{"compound": "stannite Cu₂CdGeTe₄", "method": "r2SCAN+rVV10", "volume of the conventional unit cell [Å³]": 450.7, "number of atoms in the cell": 16, "volume per atom [Å³]": 28.17}
{"compound": "monoclinic Re₂Fe₇", "space_group": "C2/m, No. 12", "method": "r2SCAN", "volume of the unit cell [Å³]": 220.1, "number of atoms in the cell": 18}